Computed values

With r²SCAN, we obtain for CoAl2 [I4/mmm] an optical absorption per unit volume of a small spherical particle in water between 400 and 700 nm of 9.1 μm²/μm³ and an optical absorption per unit volume of a small spherical particle in water between 700 and 1350 nm of 3.8 μm²/μm³. Calculations on a solid solution of bromine in aluminum at a temperature of 600 K with r²SCAN yield a GB segregation free energy of -1.57 eV, a minimum segregation energy of -1.93 eV and a solute misfit volume of 12.8 Å3. Calculations on Br5 K2 Mg1 Rb1 [Immm, orthorhombic] with r²SCAN+rVV10 yield a magnitude of the K quadrupole coupling constant of 1.53 MHz, a K NQR frequency ν_NQR (highest line) of 0.776 MHz, a Vzz(Mg) of 0.153 ×10²¹ V/m², an asymmetry parameter η of the Mg EFG tensor of 0.89, a magnitude of the Mg quadrupole coupling constant of 0.736 MHz and a Mg NQR frequency ν_NQR (highest line) of 0.198 MHz. With r²SCAN, we obtain for the (321) face of As3 Zr4 [I-43d, cubic] a surface energy σ of 1.51 J m-2. With r²SCAN, we obtain for the 119Sn Mössbauer spectrum of Cu1 Li2 Sn1 [F-43m, cubic] a δ(Sn) relative to CaSnO3 or SnO2 of 1.76 mm/s and a Sn Mössbauer ΔEQ of 0.00 mm/s. Calculations on holes in Li1 P5 [Pna2_1, orthorhombic] with r²SCAN + spin-orbit coupling yield a (PF/τ)_max (300 K) of 12 ×10¹⁰ W/(m K² s), a (PF/τ)_max (600 K) of 24 ×10¹⁰ W/(m K² s) and a (PF/τ)_max (900 K) of 33 ×10¹⁰ W/(m K² s). Calculations on Mg1 Ru5 Ti4 [P4/mmm, tetragonal] with r²SCAN yield an average Bader volume of Mg of 5.3 Å3, an average Bader volume of Ti of 9.1 Å3 and an average Bader volume of Ru of 20.8 Å3. With HSE06, we obtain for Cd1 Mo3 [Pm-3n, cubic] a mean atomic volume of 16.0 Å³/atom.